Q: What does PBEsol give for rhombohedral NaNbSe3 (R3c, no. 161)?
A: The conventional cell volume (hexagonal axes, 30 atoms) is 720.7 Å³ and the volume per atom is 24.02 Å³.

Q: What does PBEsol give for hexagonal Ti2V (P-6m2, no. 187)?
A: The unit cell volume (Z = 1) is 45.89 Å³.